Calculated properties

At the PET-MAD-S 1.6 (machine-learned potential) level, AlSb (P63/mmc) shows a conventional cell volume (4 atoms) of 93.54 Å³. At the PET-OMAD-S (machine-learned potential) level, Y6AlGaN8 (C2/m) shows a conventional cell volume of 412.4 Å³ and a number of atoms in the cell of 32. According to MS-B86bl, In4Al2NSb5 (No. 6) has a conventional cell volume (12 atoms) of 356.5 Å³ and a volume per atom of 29.71 Å³. According to DFT-HSE06, SrAgAuGe2 (No. 119) has a conventional cell volume (10 atoms) of 215.1 Å³ and a volume per atom of 21.51 Å³. According to DFT-r2SCAN, CaPt (No. 123) has a conventional cell volume of 41.44 Å³ and a number of formula units Z of 1. According to DFT-r2SCAN, DyFe2Co2B (No. 35) has a conventional cell volume (24 atoms) of 306.2 Å³. According to DFT-r2SCAN, La3Ga (No. 194) has a conventional cell volume of 240.2 Å³ and a number of atoms in the cell of 8. At the PET-MAD-S 1.6 (machine-learned potential) level, TiWPt2Al4 (No. 25) shows a conventional cell volume (8 atoms) of 121.5 Å³. At the DFT-PBEsol level, YNiZnSi2 (I-4m2) shows a conventional cell volume (10 atoms) of 153.4 Å³. At the DFT-PBE level, Co3Fe (No. 187) shows a conventional cell volume of 44.28 Å³ and a number of formula units Z of 1. At the DFT-r2SCAN level, GdYCo4B4 (P4/mmm) shows a conventional cell volume (Z = 1) of 118.8 Å³. According to r2SCAN+U, MnInF3 (No. 40) has a conventional cell volume (20 atoms) of 371.2 Å³. At the DFT-PBEsol level, Y2PTe (No. 166) shows a conventional cell volume (hexagonal axes) of 299.0 Å³ and a number of formula units Z of 3. According to HSEsol, Ti3Mo2C5 (No. 12) has a conventional cell volume (Z = 2) of 195.4 Å³. At the DFT-PBE level, Pt2HgIn (No. 123) shows a conventional cell volume of 72.52 Å³ and a number of formula units Z of 1. At the PET-OMAD-S (machine-learned potential) level, MgLi8 (No. 139) (remark: doubtful: it relaxed to a cell whose proportions differ from the given one's by over 8%) shows a conventional cell volume (Z = 2) of 362.2 Å³. According to r2SCAN+rVV10, KH2PO4 (No. 108) has a conventional cell volume (32 atoms) of 400.6 Å³. At the DFT-PBEsol level, CuGeNO (No. 26) shows a conventional cell volume of 105.0 Å³ and a number of formula units Z of 2. At the TM level, D022 VAl3 shows a conventional cell volume of 114.8 Å³ and a number of atoms in the cell of 8. At the DFT-PBEsol level, NiCu2Al2 (No. 160) shows a conventional cell volume (hexagonal axes, Z = 3) of 188.2 Å³. According to DFT-PBE, PrAlO3 (No. 167) has a conventional cell volume (hexagonal axes) of 330.9 Å³ and a number of atoms in the cell of 30. At the DFT-r2SCAN level, Cu2Zn (No. 71) shows a conventional cell volume of 72.48 Å³ and a number of formula units Z of 2. According to Stillinger-Weber (force field), Cd2SeS (Pmc21) has a conventional cell volume (8 atoms) of 209.8 Å³ and a volume per atom of 26.23 Å³. At the r2SCAN+rVV10 level, PbBrCl (No. 166) shows a conventional cell volume (hexagonal axes) of 589.5 Å³ and a number of formula units Z of 6.